Calculated properties

Cs2GeSe4 in C2/m / r2SCAN+rVV10 and r2SCAN / Fröhlich α (holes): 2.98 / polaron binding energy for holes: 43 meV / average ħω_LO: 14 meV
TaO2 in I41/a / DFT-r2SCAN / Fröhlich α (holes): 2.66 / polaron binding energy for holes: 146 meV / average ħω_LO: 53 meV